Simulation summary

## tetragonal TlSe, temperature: 300, carriers: electrons, doping: 19
AMSET in r2SCAN with spin-orbit coupling results
AMSET-predicted Seebeck coefficient α at 300 K for 10¹⁹ cm⁻³ electron doping: -224 uV/K